ordered Ge₀.₅Sn₀.₅O₂ in Pmmm | r²SCAN | min. optical phonon freq. at Γ (imag. as negative) 91.60 1/cm | lattice thermal conductivity at 300 K, averaged over x, y and z 15.46 W/mK | directionally averaged lattice thermal conductivity at 300 K without isotope scattering 15.92 W/mK
Ta₃LaSr₃O₁₂ in R3m | HSE06 | net spin moment 0.0 μB per atom
LaPtAlSi2 in I4mm | GGA-PBEsol | average volume per atom 19 Å³/atom
Pt₂Ta₂HfS₁₀ in C2/m, under 4.5 GPa | MS1 | reflectance R at λ = 589 nm 37.95 % | refractive index at a wavelength of 589 nm 3.215 | extinction coefficient at 589 nm 1.720 | refractive index at a wavelength of 193 nm 2.198 | extinction coefficient at 193 nm 1.603
Fe₃Cs₅O₆ in P2₁2₁2₁ | r²SCAN+U | Cs 5p orbital occupancy per atom 5.9 | occupied Cs 5p band center relative to the valence band maximum -8.58 eV | Fe 3d orbital occupancy per atom 6.0 | occupied Fe 3d band center relative to the valence band maximum -3.69 eV | O 2p orbital occupancy per atom 5.3 | occupied O 2p band center relative to the valence band maximum -2.27 eV
NbPd2Ge3 in Pmc21 | r²SCAN | partial DOS of Nb 4d states at EF per eV and Nb atom 0.86 | partial DOS of Pd 4d states at EF per eV and Pd atom 0.17 | partial DOS of Ge 4s states at EF per eV and Ge atom 0.028 | partial DOS of Ge 4p states at EF per eV and Ge atom 0.25
CdDy₂Te₄ in Fd3̄m | r²SCAN+rVV10 | electron effective mass 0.17 m0
CoFr₂S₂ in Ibam | r²SCAN+rVV10 | net spin moment 0.0 μB per atom
VGaLi₂O₄ in I4̄ | HSEsol | min. optical phonon freq. at Γ (imag. as negative) 209.9 1/cm
In₃Rh₄Nb in I4/mmm | r²SCAN | average interband contribution to Im(ε) in the 800–2500 nm range 31
Li2Se in Pnma | r²SCAN | E_f -1.4 eV/atom [lab value: Li2Se (Fm-3m): formation enthalpy -419.2 kJ/mol (298.15 K)]
Sc4GeTeSe2 in P2/m | r²SCAN | elastic stiffness constant C11 139 GPa | elastic stiffness constant C12 42.5 GPa | elastic stiffness constant C13 49.8 GPa | elastic stiffness constant C22 142 GPa | elastic stiffness constant C23 52.2 GPa | elastic stiffness constant C33 131 GPa
AgS₂O₆Cl₂ in P1̄ | HSE06 | calculated smallest direct gap 2.18 eV
amorphous ZrSiO4, La on Zr's site | HSE06 (remark: this method missed its lab check; a learned potential made the glass) | 1σ site-to-site variation in the vertical trap level above EV, charge state change 0 to -1 0.15 eV | 1σ site-to-site variation in the vertical trap level above EV, charge state change -1 to 0 0.06 eV
yttrium orthoscandate in Imma | r²SCAN | Y 4d orbital occupancy per atom 1.2 | occupied Y 4d band center relative to the valence band maximum -2.67 eV | Sc 3d orbital occupancy per atom 1.2 | occupied Sc 3d band center relative to the valence band maximum -2.73 eV | O 2p orbital occupancy per atom 5.0 | occupied O 2p band center relative to the valence band maximum -2.09 eV
SnSrN₂ in I4̄2d, keeping the CaSnN₂ lattice | mBJ | calculated smallest direct gap 2.994 eV
Cu₆HfSc in Pmm2 | r²SCAN | partial DOS of Sc 3d states at EF per eV and Sc atom 0.66 | partial DOS of Hf 5d states at EF per eV and Hf atom 1.01 | partial DOS of Cu 3d states at EF per eV and Cu atom 0.087
Zn₂BeTe₃ in P3m1, under 0.5 GPa | HSE06 (remark: without LO-TO splitting) | highest-frequency Γ mode without LO–TO splitting 477 1/cm
KIr(PO4)2 in C2/m | r²SCAN | size of the spin moment per iridium atom with spin-orbit interaction included 0.61 Bohr magnetons
Ga₂Zn₉Y₃ in Immm | r²SCAN | bare intraband plasma frequency ħω_p 4.22 eV | lowest principal unscreened plasma frequency 3.53 eV | ħω of the lowest plasmon 13.68 eV | LSPR quality factor −ε′/ε″ (λ = 633 nm) 0.31 | solar absorptance of an opaque sample 36 % | luminous transmittance T_lum for a 10 nm thin film 23 %
Sn₄Hf₅ in P6₃/mcm | r²SCAN | real part of the dielectric function at 633 nm 4.5 | ε″(633 nm) 21
Ag₂RbKCs₂Sb₂ in Pm | HSE06 | average distance between Rb and its 15 nearest neighbours 4.133 Å | average distance between K and its 15 nearest neighbours 4.139 Å
Ag₂SiS₃ in Cmc2₁, hole-type charge carriers | HSE06 + SOC | S at carrier concentration 1e+18 cm⁻³ and T = 300 K 544 uV/K | S at carrier concentration 1e+19 cm⁻³ and T = 300 K 346 uV/K | S at carrier concentration 1e+20 cm⁻³ and T = 300 K 156 uV/K | S at carrier concentration 1e+21 cm⁻³ and T = 300 K 40 uV/K
MgPd6Ga in Cmmm | r²SCAN | shear modulus 43.8 GPa | E 120 GPa | negative ratio of transverse to axial strain 0.37 | D_calc 10.2 g/cm^3 | bulk modulus B 155 GPa | universal anisotropy index (5G_V/GR + KV/KR − 6) 2.2